Simulation summary

1. F-43m GaAs(110) on F-43m ZnSe(110): hybrid DFT (HSE06) (remark: this method missed its lab check) conduction offset (film less substrate) 0.01 eV; vs measured: the interface of GaAs with ZnSe: conduction band offset 150 meV (ZnSe's edge is the higher, film, MBE ZnSe on n-type GaAs; varies with growth conditions, tunable pump photoreflectance)
2. F-43m AlSb(110) on Pm-3m Sr3BiN(110): r2SCAN+rVV10 with HSE06 band edges conduction offset (film less substrate) 0.419 eV
3. SiC(111)B [F-43m] on AlN(0001)A [P63mc]: r2SCAN+rVV10 (remark: this method missed its lab check) conduction offset (film less substrate) -2.32 eV; vs measured: the interface of SiC with AlN (wurtzite): conduction band offset 1.7 eV (AlN's edge is the higher, film, SiC is 4H polytype)
4. I-42d ZnSnP2(110) on P-4m2 HgCdTe2(100) [zincblende (110)]: r2SCAN+rVV10 with HSE06 band edges conduction offset (film less substrate) 1.27 eV
5. ZnSe(110) [F-43m] on InP(110) [F-43m]: r2SCAN+rVV10 with dielectric-dependent hybrid r2SCAN band edges (remark: this method missed its lab check) conduction offset (film less substrate) 0.60 eV